Simulation summary

When KLaO2 in R-3m is calculated with r²SCAN, the Bader partial charge averaged over K sites is 0.81 e, the Bader partial charge averaged over La sites is 2.04 e and the Bader partial charge averaged over O sites is -1.42 e.

When KDy(C2O4)(SO4)·H2O in P21/c is calculated with r2SCAN+rVV10, the 3p-projected electron count per K site in the occupied bands is 6.0, the centroid of the occupied K 3p PDOS (E_VBM = 0) is -11.13 eV, the 5d-projected electron count per Dy site in the occupied bands is 1.2, the centroid of the occupied Dy 5d PDOS (E_VBM = 0) is -4.23 eV, the 1s-projected electron count per H site in the occupied bands is 0.4 and the centroid of the occupied H 1s PDOS (E_VBM = 0) is -7.17 eV.

We ran HSE06+D3 on C6HI2N3O6 in C2 and found that its I-site bond distance averaged over the first neighbor shell is 2.072 Å.

We ran r²SCAN on Ni4Rh4Cu in I4/mmm and found that its R at λ = 450 nm is 67 %, its R at λ = 550 nm is 71 %, its R at λ = 633 nm is 73 % and its R at λ = 650 nm is 73 %.

We ran PET-OMAD-S (machine-learned potential) on RbLi2SbBr6 in R-3 and found that its volume per atom is 33.4 Å^3/atom.

We ran r²SCAN on Ag5In2F12 in C2/m and found that its avg. Bader vol. (Ag) is 18.2 Å^3, its avg. Bader vol. (In) is 11.6 Å^3 and its avg. Bader vol. (F) is 14.7 Å^3.

When a chromium-on-gallium substitution in Ga8SbAs7 in F-43m (16e site (0.13, 0.13, 0.13)) is calculated with HSE, the zero-phonon line (ZPL) for hole capture at q = -1 is 0.68 eV, the E_rel (h⁺ capture at q = -1) is 0.13 eV, the mean phonon energy of the q → q + 1 hole-capture transition with q = -1 is 23 meV, the lower-bound estimate of the Huang–Rhys parameter S for hole trapping in charge state -1 is 5.6, the classical NMP hole-capture barrier (initial charge state -1) is 0.60 eV and the luminescence peak if a centre of charge -1 captures a hole radiatively is 0.55 eV.

When an indium self-interstitial in wurtzite indium(III) antimonide in P63mc (optimal growth conditions for forming the defect) is calculated with r2SCAN+rVV10 with HSE06 band edges (remark: further charges may be stable), the defect formation energy ΔH_D,q (q = +1, E_F = E_V) is 0.69 eV and the defect formation energy ΔH_D,q (q = 0, E_F = E_V) is 1.05 eV.

When Rb2HPO4·2H2O in P21/c is calculated with r²SCAN, the electronic dielectric constant is 2.27, the ionic contribution to the dielectric constant is 4.85, the refractive index is 1.51, the Δn is 0.014, the normal-incidence reflectance below the band gap is 0.041 and the high-frequency polarizability α_∞ is 12.3 Å³ per formula unit.

We ran r2SCAN shifted to the HSE06 gap on Rb3IrH6 in Fm-3m and found that its long-wavelength limit of the optical refractive index n_∞ is 1.81, its electronic dielectric constant is 3.27, its real part of the complex refractive index at 589 nm is 1.85, its Abbe coefficient is 29, its direct-transition absorption onset at α = 1 × 10⁴ cm⁻¹ is 5.18 eV and its computed optical absorption onset relative to E_g is 0.67 eV.

When p-type transport in SrNb6O16 in Amm2 is calculated with HSE06 with spin–orbit coupling, the Seebeck coefficient α for a doping density of 1e+18/cm³ at 900 K is 766 μV K⁻¹, the Seebeck coefficient α for a doping density of 1e+19/cm³ at 900 K is 567 μV K⁻¹, the Seebeck coefficient α for a doping density of 1e+20/cm³ at 900 K is 370 μV K⁻¹ and the Seebeck coefficient α for a doping density of 1e+21/cm³ at 900 K is 181 μV K⁻¹.

We ran r2SCAN+rVV10 on P-6m2 GaSe(0001) on top of C2/c Y2SiO5(20-1) and found that its separation work is 0.39 J m-2, its shortest interatomic distance across the interface is 2.88 Å and its interface dipole barrier is -0.23 eV.

When Tl2SiSe3 in P-1 is calculated with r2SCAN+rVV10 (remark: without LO-TO splitting), the highest-frequency Γ mode without LO–TO splitting is 456 cm^-1.

We ran HSE on Mn(BH4)2 in I41/acd and found that its computed band gap is 5.34 eV.

We ran r²SCAN on Gd(SO4)Cl in P21/c (calculated at 300 K) and found that its κ_ph is 1.1 W m-1 K-1, its isotope-pure lattice thermal conductivity (LTC) is 1.1 W m-1 K-1, its phonon thermal conductivity κ_ph in grains of size 100 nm is 1.0 W m-1 K-1 and its volumetric specific heat at constant volume is 2.00 MJ/(m³ K).

When Sr3Co(CN)3 in P63/m is calculated with HSE06 with spin–orbit coupling, the thermoelectric power of the undoped crystal at 900 K with density-of-states scattering is -920 μV K⁻¹.